{"compound": "NiAs-type aluminum arsenide", "system": "Bi substituting for Al, substitution level 1/18", "method": "SevenNet-l3i5 (machine-learned potential)", "energy of substitution [eV]": 1.49}
{"compound": "Cs3Cd(NO3)I4", "space_group": "No. 62", "method": "r2SCAN+rVV10 shifted to the HSE06 gap", "refractive index n_a at 589 nm": 1.86, "refractive index n along [010] at λ = 589 nm": 1.89, "n (E ∥ c, λ = 589 nm)": 1.83}
{"compound": "Na2La2BiCl5", "space_group": "I4/mmm", "method": "rev-vdW-DF2", "volume [Å³/atom]": 34.4}
{"compound": "AlGaTa2O8", "space_group": "No. 8", "method": "TASK", "calculated minimum vertical band gap [eV]": 5.543}
{"compound": "Ca13Ga14", "space_group": "C2/m", "method": "r2SCAN", "nearest-neighbour spacing d(Ga–Ga) [Å]": 2.56, "shortest Ca–Ga distance [Å]": 3.03}
{"compound": "MgInSn4", "space_group": "C2/m", "method": "r2SCAN", "calculated SOC-corrected band gap [eV]": 0.00}
{"compound": "Zn2GeSiN4", "space_group": "I-42m", "method": "r2SCAN", "volume [Å³/atom]": 10.7}
{"compound": "LiYPt2Ge2", "space_group": "No. 164", "method": "r2SCAN", "partial DOS of Y 4d states at E_F per eV and Y atom": 0.69, "partial DOS of Pt 5d states at E_F per eV and Pt atom": 0.32, "partial DOS of Ge 4s states at E_F per eV and Ge atom": 0.032, "partial DOS of Ge 4p states at E_F per eV and Ge atom": 0.59}
{"compound": "rhombohedral perovskite CsGeCl3", "method": "HSE06", "calculated minimum direct band gap [eV]": 2.43, "calculated SOC-corrected band gap [eV]": 2.34}
{"compound": "La2PdCuGe2", "space_group": "No. 187", "system": "[1-100] axis strained by +2.4%, remaining dimensions unchanged", "method": "r2SCAN", "lowest zone-center optical phonon frequency (negative if imaginary) [cm-1]": 41.04}
{"compound": "ZnAl2SeS3", "space_group": "No. 1", "method": "r2SCAN", "α_e": 0.812, "e⁻ polaron binding energy [meV]": 37, "polaron effective mass m*_p (electron) [m₀]": 0.43, "Fröhlich polaron coupling constant for holes": 1.65, "hole polaron stabilization energy [meV]": 75, "polaron-renormalised hole mass [m₀]": 1.9}
{"compound": "xenotime-type ScAsO4", "system": "O_i center", "method": "r2SCAN with HSE06 band edges", "remark": "further charges may be stable", "(+2/+3) triple donor level above the valence band [eV]": 0.20, "(+2/+3) triple donor level below the conduction band [eV]": 5.80, "(+1/+2) double donor level above the valence band [eV]": 1.34, "(+1/+2) double donor level below the conduction band [eV]": 4.66, "(0/+1) donor level above the valence band [eV]": 1.48, "donor ionization energy (0/+1) [eV]": 4.52}
{"compound": "Mg4Sn3GeP8", "space_group": "P1", "method": "PET-OMAD-S (machine-learned potential)", "lowest zone-center optical phonon frequency (negative if imaginary) [cm-1]": 59.59}
{"compound": "CaAu2Zn3", "space_group": "P6/mmm", "method": "r2SCAN", "ε_2 at 0.5 eV excluding the intraband (Drude) term": 76, "ε_2 at 0.75 eV excluding the intraband (Drude) term": 51, "ε_2 at 1 eV excluding the intraband (Drude) term": 33, "ε_2 at 1.25 eV excluding the intraband (Drude) term": 17, "ε_2 at 1.5 eV excluding the intraband (Drude) term": 14, "ε_2 at 2 eV excluding the intraband (Drude) term": 7.8}
{"compound": "Mn4SiAsP2", "space_group": "No. 25", "method": "r2SCAN", "elastic modulus c44 [GPa]": 94.8, "elastic modulus c55 [GPa]": 52.4, "elastic modulus c66 [GPa]": 99.4}
{"compound": "SrVRuAs2", "space_group": "No. 119", "method": "r2SCAN", "remark": "metallic, and in good metals electrons carry most of the heat", "B/G": 3.11, "longitudinal sound velocity v_L [km s⁻¹]": 4.15, "transverse speed of sound [km s⁻¹]": 1.97, "average acoustic velocity [km s⁻¹]": 2.22, "T_D [K]": 242, "minimum lattice contribution to the thermal conductivity [W/(m K)]": 0.61}
{"compound": "K5Pr4Si4O16F", "space_group": "No. 82", "method": "r2SCAN", "strongest infrared line wavenumber [cm-1]": 884, "integrated molar absorption coefficient of the strongest IR band [km/mol]": 2535, "sum of IR intensities [km/mol]": 18172, "highest polar longitudinal optical phonon frequency [cm-1]": 988}
{"compound": "Pb3SnO", "space_group": "No. 221", "method": "MACE-MPA-0 (machine-learned potential)", "volume [Å³/atom]": 26.1}
{"compound": "Ta3B8", "space_group": "No. 69", "method": "r2SCAN", "ΔH_f [eV/atom]": -0.62}
{"compound": "C32H22CuF2N6S4", "space_group": "No. 12", "method": "r2SCAN+rVV10", "1s-projected electron count per H site in the occupied bands": 0.6, "H 1s-band center vs. VBM (occupied states) [eV]": -7.08, "3p-projected electron count per S site in the occupied bands": 4.4, "S 3p-band center vs. VBM (occupied states) [eV]": -2.98, "2p-projected electron count per F site in the occupied bands": 5.1, "F 2p-band center vs. VBM (occupied states) [eV]": -7.17}
{"compound": "LaPdAuGe2", "space_group": "P4/nmm", "system": "(001) surface, ending in half a plane of Au over Ge", "method": "r2SCAN", "displacement of surface gold atoms away from the middle of the slab [Å]": -0.52}
{"compound": "glassy Hf0.65Pb0.25Si0.1O1.75", "method": "r2SCAN+rVV10", "remark": "a learned potential made the glass", "density ρ [g/cm^3]": 8.46}
{"compound": "Nb2Co2Au", "space_group": "No. 127", "method": "r2SCAN", "density of states at the Fermi energy [per eV per atom]": 0.60}
{"compound": "Ba2Ag6As5", "space_group": "I4/mmm", "method": "r2SCAN", "net magnetic moment μ [μ_B/atom]": 0.00}
{"compound": "fluoralforsite (Ba5(PO4)3F)", "method": "G0W0 from r2SCAN", "calculated E_g^G₀W₀ [eV]": 8.23}
{"compound": "Hf6N5", "space_group": "No. 12", "system": "(10-1) surface", "method": "r2SCAN", "surface energy γ [J/m2]": 1.67}
{"compound": "BaZnTe2O7", "space_group": "No. 40", "system": "V_Zn center", "method": "HSE06", "(-2/-1) double acceptor level above the valence band [eV]": 0.69, "(-2/-1) double acceptor level below the conduction band [eV]": 2.88}
{"compound": "CsKS", "space_group": "No. 166", "method": "PBEsol", "static k value": 6.8}
{"compound": "Al2Te2ClI", "space_group": "Cm", "system": "Hg substituting for Al (next to 1 Cl), 1 in 12", "method": "r2SCAN+D3(BJ)", "total magnetic moment per cell [μB]": 1, "highest spin magnetic moment among all atomic sites [μB]": 0.402}
{"compound": "La3Y3MgS8", "space_group": "No. 166", "method": "r2SCAN", "principal EFG component V_zz at the Mg site [×10²¹ V/m²]": 0.09, "(V_xx − V_yy)/V_zz at the Mg site": 0.00, "magnitude of e²qQ/h at the Mg site [MHz]": 0.426, "highest nuclear quadrupole resonance frequency of magnesium [MHz]": 0.128}
{"compound": "SrLaGaO4", "space_group": "I4mm", "system": "N on O's site, site 4b at 0 0.5 0.15", "method": "DD-RSH-CAM", "remark": "further charges may be stable", "acceptor ionization energy (-1/0) [eV]": 2.87, "(-1/0) acceptor level below the conduction band [eV]": 3.06}
{"compound": "Na2MgSi5O12", "space_group": "P2/c", "system": "Si on Mg's site, in the growth that favours it most", "method": "r2SCAN with HSE06 band edges", "remark": "further charges may be stable", "defect formation energy at mid-gap [eV]": 2.04}